Crystal; Symmetry; Case; Functional; Result
CdGeNa2S4; I-4, #82; -; PBEsol; bulk modulus 31 GPa
CaLaSe4Sr2; P2/m, #10; -; r2SCAN+rVV10; "shear modulus 34.1 GPa; Young's modulus 84.7 GPa; Poisson ratio 0.24; density 4.88 g/cm³; hydrostatic bulk modulus 55.1 GPa; universal anisotropy index 1.1"
Ni5Zn2B2; Cmce; -; r²SCAN; "mean Bader basin volume (Ni) 10.5 Å³; mean Bader basin volume (Zn) 12.8 Å³; mean Bader basin volume (B) 6.7 Å³"
ZnGa2GeAs4; I-4; compare: mixture; LDA; "volume in LDA 21.85 Å³ per atom; formation energy in LDA -0.221 eV per atom"